DFT results

Crystal  Symmetry  Theory  Result
H6 K2 Ti1  P-62m  PET-OMat-S+D3(BJ) (machine-learned potential)  cell volume 99.62 Å³; number of atoms in the cell 9
Pb1 Sb1  P4/mmm  optB88-vdW  unit-cell volume 66.84 Å³; number of atoms in the cell 2
XeNO3F (xenon fluoride nitrate)  P2_1/c  r2SCAN+rVV10  unit-cell volume 377.5 Å³; number of formula units Z 4
N1 Na1 Zn1  P-6m2  DFT-r2SCAN  cell volume (Z = 1) 41.16 Å³
C1 N3 Zr4  R-3m  DFT-r2SCAN  volume of the unit cell (hexagonal axes) 295.9 Å³; number of atoms in the cell 24
Ga3 Pd32 Te9  R3  DFT-r2SCAN  cell volume (hexagonal axes, 132 atoms) 2183 Å³
orthorhombic barium orthosilicate  -  revPBE  unit-cell volume (Z = 4) 474.6 Å³
Hg6 Se1 Te5  P3m1  Stillinger-Weber (force field)  unit-cell volume 392.7 Å³; number of formula units Z 1; volume per atom 32.72 Å³
GaTiO3  Pm-3m  MACE-MPA-0 (machine-learned potential)  volume of the conventional unit cell 59.70 Å³; number of formula units Z 1
Al4 Ga1 In3 O12  R3  DFT-PBEsol  volume of the conventional unit cell (hexagonal axes) 598.7 Å³; number of formula units Z 3
defect pyrochlore sodium tantalum oxide  -  LAK  unit cell volume 1144 Å³; number of formula units Z 16
Am1 O8 V2 Y1  I-4m2  DFT-r2SCAN  cell volume V (24 atoms) 330.5 Å³
Br3 Cl1 Cu4  P-43m  r2SCAN+rVV10  cell volume V 170.4 Å³; number of formula units Z 1
Hf2 S1 Se5 V1  P3m1  r2SCAN+rVV10  cell volume 209.2 Å³; number of atoms in the cell 9
In5 Si1  P2/m  DFT-HSE06  unit-cell volume 149.9 Å³; number of atoms in the cell 6
Al2 Sn1 Ti5  I4/mcm  DFT-r2SCAN  volume of the conventional unit cell (Z = 4) 562.2 Å³
Ag1 Pd10 Zn1  C2/m  DFT-PBEsol  unit cell volume 350.2 Å³; number of formula units Z 2; volume per atom 14.59 Å³
LiAlSe2 (lithium aluminum selenide)  P-4m2  PET-MAD-S 1.6 (machine-learned potential)  volume of the unit cell (Z = 1) 91.73 Å³; volume per atom 22.93 Å³
CuGaSiTe4  I-4  r2SCAN+rVV10  unit cell volume (14 atoms) 404.0 Å³
Ag2NiF4  Pbam  DFT-r2SCAN  cell volume V (14 atoms) 179.9 Å³
Hf2AlN MAX phase  P63/mmc  DFT-HSE06  unit cell volume (Z = 2) 125.3 Å³
Co3 Mn1 Ni1  R3m  MEAM (force field)  unit cell volume (hexagonal axes) 168.7 Å³; number of formula units Z 3
Co3AsO6  R3  r2SCAN+U  unit cell volume (hexagonal axes, Z = 3) 288.6 Å³
Cs2PbCl3I  I4mm  DFT-PBEsol  volume of the unit cell 570.5 Å³; number of formula units Z 2
Fe1 Mn1 V2  P4/mmm  SevenNet-l3i5 (machine-learned potential)  volume of the unit cell (Z = 1) 47.38 Å³; volume per atom 11.85 Å³
fluorite-type magnesium fluoride  -  vdW-DF-cx  unit cell volume 124.7 Å³; number of formula units Z 4; volume per atom 10.39 Å³
N1 Nb2 S2  P6_3/mmc  r2SCAN+rVV10  conventional cell volume (10 atoms) 156.3 Å³; volume per atom 15.63 Å³
Pb3Sn3S2Se4  P-3m1  DFT-r2SCAN  volume of the unit cell 329.0 Å³; number of formula units Z 1
ordered Ba0.5Sr0.5Ga  P2_1/m  DFT-PBEsol  unit-cell volume 286.0 Å³; number of atoms in the cell 8
GeBi2Te4  I-4m2  DFT (LDA)  cell volume (Z = 2) 449.3 Å³
LaB6 (lanthanum hexaboride)  Pm-3m  rev-vdW-DF2  unit cell volume (Z = 1) 71.19 Å³
Ga1 In1 Te2  R-3m  SCAN  unit-cell volume (hexagonal axes) 325.5 Å³; number of formula units Z 3; volume per atom 27.13 Å³